formula & space group & functional & remark & result \\
\hline
lead zinc tungsten oxide (Pb2ZnWO6) & I4/m & DFT (PBEsol) & - & cell volume (20 atoms) 252.5 Å³; volume per atom 12.62 Å³ \\
Sr(VO)2(AsO4)2 & P212121 & r²SCAN+U & - & conventional cell volume (60 atoms) 784.8 Å³; volume per atom 13.08 Å³ \\
In4NPSb2 & R3m & DFT (LDA) & - & unit cell volume (hexagonal axes) 638.0 Å³; number of atoms in the cell 24; volume per atom 26.58 Å³ \\
CoPdNi3 & Imm2 & DFT (PBEsol) & - & cell volume V 113.2 Å³; number of atoms in the cell 10 \\
BaRh3Sn2 & P6/mmm & hybrid DFT (HSE06) & - & volume of the conventional unit cell 125.2 Å³; number of atoms in the cell 6; volume per atom 20.87 Å³ \\
FeTeS & Pmn21 & MACE-MPA-0 (machine-learned potential) & doubtful: it relaxed to a cell whose proportions differ from the given one's by over 8% & unit cell volume 103.1 Å³; number of formula units Z 2; volume per atom 17.18 Å³ \\
YCo4Ga intermetallic & F-43m & DFT (PBEsol) & - & cell volume 316.6 Å³; number of atoms in the cell 24; volume per atom 13.19 Å³ \\
LiCuIn2Se2S2 & C2 & PET-OMAD-S+D3(BJ) (machine-learned potential) & - & volume of the conventional unit cell (16 atoms) 355.1 Å³; volume per atom 22.19 Å³ \\
MgMnFe2N & P4/mmm & LAK & doubtful: it relaxed to a cell whose proportions differ from the given one's by over 8% & unit-cell volume (5 atoms) 63.21 Å³; volume per atom 12.64 Å³ \\
strontium calcium chloride (Sr3CaCl8) & I4/mmm & hybrid DFT (HSE06) & - & unit-cell volume 667.7 Å³; number of atoms in the cell 24 \\
K2InBr4Cl & I4mm & hybrid DFT (HSE06) & - & unit-cell volume 595.9 Å³; number of formula units Z 2 \\
Sn3ZrS4Se4 & P-3m1 & rev-vdW-DF2 & - & volume of the conventional unit cell (Z = 1) 294.3 Å³; volume per atom 24.52 Å³ \\
LaIn3 intermetallic & Pm-3m & DFT (PBE) & - & cell volume V 110.7 Å³; number of formula units Z 1 \\
scandium telluride (ScTe) & P63/mmc & DFT (PBEsol) & - & volume of the unit cell 195.3 Å³; number of formula units Z 4; volume per atom 24.41 Å³ \\
Pt6SnTe & I4mm & DFT (r2SCAN) & - & unit cell volume 840.5 Å³; number of formula units Z 6 \\
L12 Ag3In & Pm-3m & DFT (r2SCAN) & - & conventional cell volume (Z = 1) 73.60 Å³ \\